Computed values

| crystal | space group | method | result |
|---|---|---|---|
| orthorhombic Ba<sub>3</sub>Zn<sub>8</sub>In<sub>3</sub> intermetallic | Immm, orthorhombic | DFT-r2SCAN | energy above hull 139 meV/atom; cohesive energy 2.04 eV/atom; states at Fermi level 0.58 per eV per atom; unenhanced Sommerfeld coefficient 19.0 mJ/(mol K²); density 6.33 g/cm³ |
| farringtonite-type MgCo<sub>2</sub>(PO<sub>4</sub>)<sub>2</sub> | - | r²SCAN+U | vibrational entropy (50 K) 12 J/(mol K); vibrational entropy (100 K) 48 J/(mol K); vibrational entropy (200 K) 135 J/(mol K); vibrational entropy (298 K) 212 J/(mol K); vibrational entropy (600 K) 389 J/(mol K); vibrational entropy (1000 K) 540 J/(mol K) |